First-principles data

[PBEsol] GaNbSi2 (P21): closest atom–atom distance = 2.535 Å
[PBE] Mg2STe (Cm): closest atom–atom distance = 2.462 Å
[PBEsol] Al4PAs2Sb (Cm): closest atom–atom distance = 2.377 Å
[PBEsol] MnFe5 (P2/m): closest atom–atom distance = 2.393 Å